Simulation summary

With r2SCAN+rVV10, we obtain for KNaCdSnS₄ in I4̄, no. 82 a cell volume of 415.5 Å³, a number of formula units Z of 2 and a volume per atom of 25.97 Å³.

With PET-OMat-S (machine-learned potential), we obtain for TaNbC in P3m1, no. 156 a cell volume (3 atoms) of 42.39 Å³ and a volume per atom of 14.13 Å³.